DFT (r2SCAN) predicts that Sr2Cd17 (R-3m) has a cell volume V (hexagonal axes, 57 atoms) of 1336 Å³.

MACE-MPA-0 (machine-learned potential) gives monoclinic Co4PdPt2Ru (P2/m, no. 10) a volume of the unit cell of 106.9 Å³, a number of atoms in the cell of 8 and a volume per atom of 13.36 Å³.

r2SCAN+rVV10 gives monoclinic GeS3Si (P21, no. 4) a cell volume (20 atoms) of 481.4 Å³.

DFT (r2SCAN) gives GeSi4 (Imm2) a conventional cell volume of 412.2 Å³ and a number of formula units Z of 4.

rVV10 predicts that alpha-selenium(IV) oxide has a unit-cell volume (Z = 8) of 363.6 Å³.

PET-MAD-S 1.6 (machine-learned potential) gives hexagonal gallium(III) phosphide (P63/mmc, no. 194) a unit cell volume (Z = 2) of 68.00 Å³.

DFT (r2SCAN) gives orthorhombic CeGe4Ni2Sr (Amm2, no. 38) a cell volume V (16 atoms) of 306.6 Å³.

PET-OMat-S (machine-learned potential) gives tetragonal CoGe3Ni4Y2 (P-4m2, no. 115) a unit cell volume (Z = 1) of 156.3 Å³.

DFT (r2SCAN) predicts that hexagonal erbium dialuminide (P6/mmm, no. 191) has a unit cell volume of 60.73 Å³ and a number of atoms in the cell of 3.

DFT (PBEsol) gives trigonal AlAs2Sb (P3m1, no. 156) a unit cell volume of 111.8 Å³ and a number of atoms in the cell of 4.

DFT (PBE) predicts that CoNi3Ge2Si2 (Pm) has a unit cell volume (8 atoms) of 103.1 Å³.

DFT (PBE) predicts that hexagonal BNi6Si2 (P-62m, no. 189) has a cell volume V (9 atoms) of 93.06 Å³.

DFT (PBE) predicts that orthorhombic Al6CoIr5 (Cmmm, no. 65) has a volume of the unit cell of 322.2 Å³ and a number of atoms in the cell of 24.

DFT (PBE) gives trigonal ClGd3Mn (P3m1, no. 156) a volume of the conventional unit cell of 284.9 Å³, a number of atoms in the cell of 10 and a volume per atom of 28.49 Å³.

r2SCAN+rVV10 predicts that monoclinic In8N14Sn3Zn3 (P21, no. 4) has a unit-cell volume of 814.2 Å³, a number of atoms in the cell of 56 and a volume per atom of 14.54 Å³.

DFT (r2SCAN) gives orthorhombic CaNiSn3 (Cmmm, no. 65) a volume of the conventional unit cell of 479.4 Å³ and a number of atoms in the cell of 20.

r2SCAN+rVV10 gives cubic lithium cesium molybdate a conventional cell volume (28 atoms) of 586.0 Å³.

DFT (r2SCAN) gives cubic SbTe3Th4 (Pm-3m, no. 221) a conventional cell volume of 254.3 Å³, a number of atoms in the cell of 8 and a volume per atom of 31.79 Å³.

r2SCAN+U gives Co2Si5O12 (P222) a volume of the unit cell of 265.4 Å³ and a number of atoms in the cell of 19.

WC gives YAuSe2 (R-3m) a volume of the conventional unit cell (hexagonal axes, 12 atoms) of 355.2 Å³.

r2SCAN+D4 predicts that hexagonal Ga2InSb3 (P63mc, no. 186) has a unit cell volume (Z = 2) of 367.6 Å³.

DFT (r2SCAN) predicts that NaSrTiTaN4 (P4/nmm) has a unit cell volume of 237.3 Å³ and a number of formula units Z of 2.

hybrid DFT (HSE06) gives monoclinic Ga2In2S5Se (C2, no. 5) (remark: doubtful: the cell isn't fully relaxed) a unit cell volume (20 atoms) of 412.7 Å³ and a volume per atom of 20.63 Å³.

DFT (r2SCAN) predicts that Ag3HfF7 (R3m) has a cell volume V (hexagonal axes, 33 atoms) of 459.7 Å³.

DFT (PBE) predicts that hexagonal Ga6La2Mn9Tm (P6/mmm, no. 191) has a volume of the conventional unit cell of 309.6 Å³, a number of formula units Z of 1 and a volume per atom of 17.20 Å³.

SOGGA gives cubic GaTi6Zn (Pm-3, no. 200) a unit cell volume (Z = 1) of 123.7 Å³ and a volume per atom of 15.46 Å³.

SevenNet-0 (machine-learned potential) gives trigonal Be2PbTe4Zn (P3m1, no. 156) a unit cell volume of 231.8 Å³ and a number of formula units Z of 1.

DFT (PBEsol) gives cubic AlCuZr6 (Fm-3m, no. 225) a unit cell volume of 632.3 Å³ and a number of formula units Z of 4.

DFT (r2SCAN) gives RuPt4Ni3Si4 (Pm) a cell volume (Z = 1) of 154.7 Å³.

PET-OMat-S (machine-learned potential) gives orthorhombic Al8Cu3Ti (C222, no. 21) a cell volume V of 384.7 Å³ and a number of formula units Z of 2.

HSEsol gives orthorhombic As4K7Ta (Pmn21, no. 31) a unit cell volume of 760.6 Å³, a number of atoms in the cell of 24 and a volume per atom of 31.69 Å³.

hybrid DFT (HSE06) predicts that Sn3HgS4 (P-43m) has a unit-cell volume (Z = 1) of 256.6 Å³.